First-principles data

Q: What does PBEsol give for TaRhCoPt [Pmmm, #47]?
A: The conventional cell volume (4 atoms) is 55.17 Å³ and the volume per atom is 13.79 Å³.

Q: What does r2SCAN give for Y₆AlGaSe₄ [C2/m, #12]?
A: The volume of the conventional unit cell is 597.5 Å³, the number of formula units Z is 2 and the volume per atom is 24.89 Å³.

Q: What does PET-MAD-S 1.6 (machine-learned potential) give for ZrSn₃GeC₃ [R3m, #160]?
A: The unit cell volume (hexagonal axes) is 453.5 Å³ and the number of formula units Z is 3.

Q: What does PBEsol give for ScIn₃AlGaN₆ [Cm, #8]?
A: The cell volume V (Z = 2) is 328.3 Å³.

Q: What does MACE-MPA-0 (machine-learned potential) give for Ta₂Se₅ [Cmmm, #65]?
A: The unit cell volume (Z = 2) is 394.1 Å³.

Task: estimate the PBE+D3(BJ) result for NbMoS₄ [C2/m, #12].
Answer: unit cell volume 429.8 Å³, number of atoms in the cell 24 and volume per atom 17.91 Å³

Task: estimate the PBEsol result for La3Y3IrGa2 [P-62m].
Answer: cell volume 240.2 Å³ and number of atoms in the cell 9

Q: What does rVV10 give for PbO [I4/m]?
A: The cell volume is 371.0 Å³ and the number of formula units Z is 8.

Q: What does r2SCAN give for BaLa₄Cu₄FeO₁₃ [P4/m, #83]?
A: The cell volume V is 288.9 Å³ and the number of formula units Z is 1.

Task: estimate the PBEsol result for AlNO₄ [I-4, #82].
Answer: conventional cell volume 131.0 Å³ and number of atoms in the cell 12

Task: estimate the vdW-DF-cx result for SnBi₄Se₇ [P-3m1, #164].
Answer: conventional cell volume 340.2 Å³ and number of atoms in the cell 12

Task: estimate the PET-MAD-S 1.6+D3(BJ) (machine-learned potential) result for Mg₂HfGeO₆ [R3, #146].
Answer: volume of the unit cell (hexagonal axes, Z = 3) 312.3 Å³